TiSi4C5 (R3m, rhombohedral); GFN1-xTB (tight binding); unit cell volume (hexagonal axes): 338.7 Å³; number of formula units Z: 3
Ti2Pb2P3Cl3 (P-6m2, hexagonal); PET-MAD-S 1.6 (machine-learned potential); unit cell volume: 209.8 Å³; number of atoms in the cell: 10; volume per atom: 20.98 Å³
Cr3Mo5 (P4/mmm, tetragonal); r2SCAN; unit cell volume (8 atoms): 113.0 Å³
In2GaAlS6 (C2/c); r2SCAN; unit cell volume: 923.6 Å³; number of atoms in the cell: 40
Ga2Ta3 (P4/mbm, tetragonal); PET-OMAD-S (machine-learned potential); unit cell volume (10 atoms): 162.0 Å³; volume per atom: 16.20 Å³
Cd2PbSeTe2 (Cm, monoclinic); PET-MAD-S 1.6 (machine-learned potential); unit cell volume: 805.7 Å³; number of atoms in the cell: 24
BiAlZnS (R3m, rhombohedral); r2SCAN; unit cell volume (hexagonal axes, Z = 3): 310.5 Å³; volume per atom: 25.87 Å³
face-centered cubic Pd; PBEsol; unit cell volume: 58.44 Å³; number of atoms in the cell: 4; volume per atom: 14.61 Å³
TiAlYCaO6 (P-1, triclinic); r2SCAN; unit cell volume (20 atoms): 212.8 Å³
RhTi2N (R-3m, rhombohedral); r2SCAN; unit cell volume (hexagonal axes): 147.6 Å³; number of formula units Z: 3
Ir3Co2Ti3 (P-62m, hexagonal); HSE06; unit cell volume (Z = 1): 108.0 Å³
WTiC2 (R-3m, rhombohedral); r2SCAN; unit cell volume (hexagonal axes, Z = 3): 122.3 Å³
ZrHg2Sb (I-4m2); LDA; unit cell volume: 168.8 Å³; number of formula units Z: 2
Co3Ni12Bi (P4/mmm); r2SCAN; unit cell volume (16 atoms): 182.7 Å³
PtRb3Sb (Cmcm, orthorhombic); r²SCAN+rVV10; unit cell volume: 786.8 Å³; number of atoms in the cell: 20; volume per atom: 39.34 Å³
Ga5InN6 (P3m1, trigonal); PBEsol; unit cell volume: 144.2 Å³; number of atoms in the cell: 12
Al20InGd11O48 (F222, orthorhombic); r2SCAN; unit cell volume (320 atoms): 3533 Å³; volume per atom: 11.04 Å³
Al4PAs2Sb (Pmm2); GFN1-xTB (tight binding); unit cell volume (8 atoms): 178.1 Å³
Zn4Pd13Nd6 (Im-3m, cubic); r2SCAN; unit cell volume (Z = 2): 887.3 Å³
Ga3W2Ti4C3 (C2/c, monoclinic); r2SCAN; unit cell volume (48 atoms): 637.4 Å³
Cs3PSeS2 (Cc); PET-MAD-S 1.6 (machine-learned potential); unit cell volume: 1003 Å³; number of atoms in the cell: 28
CdCl2 (Fm-3m, cubic); PET-MAD-S 1.6+D3(BJ) (machine-learned potential); unit cell volume: 272.8 Å³; number of formula units Z: 4; volume per atom: 22.73 Å³
Fe5Si2Ge (I4/mmm); MACE-MPA-0 (machine-learned potential); unit cell volume: 177.1 Å³; number of formula units Z: 2
CdZr (Pmma, orthorhombic); r2SCAN; unit cell volume: 86.16 Å³; number of formula units Z: 2